Calculated properties

crystal  symmetry  method  result
BCo3FeLa  P6/mmm  r2SCAN  principal EFG component Vzz at the B site -0.31 ×10²¹ V/m²; electric field gradient asymmetry η at the boron nucleus 0.00; unsigned quadrupole coupling constant (QCC) of B 0.307 MHz; highest NQR transition frequency for B 0.154 MHz
CuGdRbTe3  Cmcm  r2SCAN+rVV10  principal EFG component Vzz at the Rb site -1.19 ×10²¹ V/m²; electric field gradient asymmetry η at the rubidium nucleus 0.58; unsigned quadrupole coupling constant (QCC) of Rb 3.84 MHz; highest NQR transition frequency for Rb 2.03 MHz; principal EFG component Vzz at the Gd site -3.04 ×10²¹ V/m²; electric field gradient asymmetry η at the gadolinium nucleus 0.42
Li2PuS4Tl2  C2/m  r2SCAN  principal EFG component Vzz at the Li site 0.028 ×10²¹ V/m²; electric field gradient asymmetry η at the lithium nucleus 0.90; unsigned quadrupole coupling constant (QCC) of Li 0.027 MHz; highest NQR transition frequency for Li 0.015 MHz; principal EFG component Vzz at the Tl site -5.27 ×10²¹ V/m²; electric field gradient asymmetry η at the thallium nucleus 0.06
AgGeInO4  I-4  r2SCAN  principal EFG component Vzz at the Ge site 1.20 ×10²¹ V/m²; electric field gradient asymmetry η at the germanium nucleus 0.00; unsigned quadrupole coupling constant (QCC) of Ge 5.67 MHz; highest NQR transition frequency for Ge 0.944 MHz; principal EFG component Vzz at the O site -8.28 ×10²¹ V/m²; electric field gradient asymmetry η at the oxygen nucleus 0.98
CoGe3  Cmce  r2SCAN  principal EFG component Vzz at the Co site 0.67 ×10²¹ V/m²; electric field gradient asymmetry η at the cobalt nucleus 0.52; unsigned quadrupole coupling constant (QCC) of Co 6.84 MHz; highest NQR transition frequency for Co 1.42 MHz
MnN4WZn2  I-42m  r2SCAN  principal EFG component Vzz at the Zn site -0.47 ×10²¹ V/m²; electric field gradient asymmetry η at the zinc nucleus 0.21; unsigned quadrupole coupling constant (QCC) of Zn 1.40 MHz; highest NQR transition frequency for Zn 0.415 MHz; principal EFG component Vzz at the Mn site 4.26 ×10²¹ V/m²; electric field gradient asymmetry η at the manganese nucleus 0.06
OP3S4Y8  R-3m  r2SCAN  principal EFG component Vzz at the P site -0.72 ×10²¹ V/m²; electric field gradient asymmetry η at the phosphorus nucleus 0.51; principal EFG component Vzz at the O site 0.75 ×10²¹ V/m²; electric field gradient asymmetry η at the oxygen nucleus 0.00; unsigned quadrupole coupling constant (QCC) of O 0.461 MHz; highest NQR transition frequency for O 0.138 MHz
CaIn2Y3  Pmma  r2SCAN  principal EFG component Vzz at the Ca site 0.42 ×10²¹ V/m²; electric field gradient asymmetry η at the calcium nucleus 0.81; unsigned quadrupole coupling constant (QCC) of Ca 0.416 MHz; highest NQR transition frequency for Ca 0.083 MHz
Ag3SnSr  Cm  r2SCAN  principal EFG component Vzz at the Sr site -2.59 ×10²¹ V/m²; electric field gradient asymmetry η at the strontium nucleus 0.13; unsigned quadrupole coupling constant (QCC) of Sr 19.1 MHz; highest NQR transition frequency for Sr 3.18 MHz; principal EFG component Vzz at the Sn site 6.96 ×10²¹ V/m²; electric field gradient asymmetry η at the tin nucleus 0.43
Cl9Cs3Pu2  R-3c  r2SCAN+U  principal EFG component Vzz at the Cs site -2.99 ×10²¹ V/m²; electric field gradient asymmetry η at the cesium nucleus 0.09; unsigned quadrupole coupling constant (QCC) of Cs 0.248 MHz; highest NQR transition frequency for Cs 0.053 MHz
CoFe2Si  P4mm  r2SCAN  principal EFG component Vzz at the Co site -4.25 ×10²¹ V/m²; electric field gradient asymmetry η at the cobalt nucleus 0.00; unsigned quadrupole coupling constant (QCC) of Co 43.2 MHz; highest NQR transition frequency for Co 9.26 MHz; principal EFG component Vzz at the Si site -1.09 ×10²¹ V/m²; electric field gradient asymmetry η at the silicon nucleus 0.00
Ge3Ir4La2Zn  P-4m2  r2SCAN  principal EFG component Vzz at the La site -3.64 ×10²¹ V/m²; electric field gradient asymmetry η at the lanthanum nucleus 0.63; unsigned quadrupole coupling constant (QCC) of La 18.1 MHz; highest NQR transition frequency for La 3.72 MHz; principal EFG component Vzz at the Zn site 1.16 ×10²¹ V/m²; electric field gradient asymmetry η at the zinc nucleus 0.00
BaBi2PdRh  P2_1/m  r2SCAN+rVV10  principal EFG component Vzz at the Pd site 3.99 ×10²¹ V/m²; electric field gradient asymmetry η at the palladium nucleus 0.55; unsigned quadrupole coupling constant (QCC) of Pd 63.7 MHz; highest NQR transition frequency for Pd 18.1 MHz
BaNi4Sb2  R-3m  r2SCAN  principal EFG component Vzz at the Ba site -7.17 ×10²¹ V/m²; electric field gradient asymmetry η at the barium nucleus 0.00; unsigned quadrupole coupling constant (QCC) of Ba 40.9 MHz; highest NQR transition frequency for Ba 20.5 MHz; principal EFG component Vzz at the Sb site -9.58 ×10²¹ V/m²; electric field gradient asymmetry η at the antimony nucleus 0.00
Au5Zr  C2/m  r2SCAN  principal EFG component Vzz at the Zr site 3.90 ×10²¹ V/m²; electric field gradient asymmetry η at the zirconium nucleus 0.57; unsigned quadrupole coupling constant (QCC) of Zr 16.6 MHz; highest NQR transition frequency for Zr 4.72 MHz
Eu2CmTaO6  P2_1/c  r2SCAN  principal EFG component Vzz at the Eu site -11.6 ×10²¹ V/m²; electric field gradient asymmetry η at the europium nucleus 0.46; unsigned quadrupole coupling constant (QCC) of Eu 254 MHz; highest NQR transition frequency for Eu 73.3 MHz; principal EFG component Vzz at the Ta site -5.24 ×10²¹ V/m²; electric field gradient asymmetry η at the tantalum nucleus 0.89